cubic barium titanate (Pm-3m) was studied in MPB, on r2SCAN with the gap of HSE06, where its shortest wavelength with anomalous dispersion in a waveguide equals 704 nm.